Q: What does DFT-HSE06 give for Mo5OsLi12O24 in P1, No. 1 (remark: the magnetic order is undecided)?
A: The largest atomic moment is 0.72 μB and the magnetisation is 0.04 T.

Q: What does DFT-r2SCAN give for RuScAu2O6 in P2/m, No. 10?
A: The largest atomic moment is 1.36 μB, the magnetisation is 0.00 T, the size of the spin polarisation at Fermi level is 0.00 % and the lead of parallel spins over the best other order is -7 meV per magnetic atom.

Task: estimate the DFT-r2SCAN result for Ni3Cu in Pm-3m.
Answer: largest atomic moment 0.62 μB, magnetisation 0.47 T, size of the spin polarisation at Fermi level 62 % and lead of parallel spins over the best other order 52 meV per magnetic atom

Task: estimate the DFT-r2SCAN result for GaFe in P4/mmm, No. 123.
Answer: largest atomic moment 2.61 μB, magnetisation 0.00 T, size of the spin polarisation at Fermi level 0.00 % and lead of parallel spins over the best other order -134 meV per magnetic atom

Task: estimate the DFT-r2SCAN result for Nb3NiSe6 in P6_322, No. 182.
Answer: largest atomic moment 1.15 μB, magnetisation 0.00 T, size of the spin polarisation at Fermi level 0.00 % and lead of parallel spins over the best other order -17 meV per magnetic atom

Q: What does DFT-r2SCAN give for RuFeO4 in Cmmm, No. 65?
A: The largest atomic moment is 3.63 μB, the magnetisation is 0.40 T and the lead of parallel spins over the best other order is 101 meV per magnetic atom.

Task: estimate the DFT-r2SCAN result for Ni24Mn3Ge5 in P4/mmm, No. 123 (remark: the magnetic order is undecided).
Answer: largest atomic moment 3.55 μB, magnetisation 0.58 T, size of the spin polarisation at Fermi level 45 % and lead of parallel spins over the best other order 0.0 meV per magnetic atom

Task: estimate the DFT-r2SCAN result for ScFe3Li2Te6 in P-31m, No. 162.
Answer: largest atomic moment 3.45 μB, magnetisation 0.00 T and size of the spin polarisation at Fermi level 2 %

Task: estimate the r2SCAN+rVV10 result for hafnium tungstate in Cmmm, No. 65 (remark: the magnetic order is undecided).
Answer: largest atomic moment 0.26 μB, magnetisation 0.04 T, size of the spin polarisation at Fermi level 64 % and lead of parallel spins over the best other order 0.0 meV per magnetic atom

Task: estimate the r2SCAN+U result for ScFeZn2O5 in P6_3/mmc, No. 194.
Answer: largest atomic moment 4.07 μB, magnetisation 0.00 T and lead of parallel spins over the best other order -20 meV per magnetic atom

Q: What does r2SCAN+U give for BaMn2O4 in P21/m?
A: The largest atomic moment is 3.34 μB, the magnetisation is 0.00 T and the lead of parallel spins over the best other order is -72 meV per magnetic atom.

Task: estimate the DFT-r2SCAN result for V5O6 in P3112.
Answer: largest atomic moment 1.89 μB, magnetisation 0.00 T and lead of parallel spins over the best other order -270 meV per magnetic atom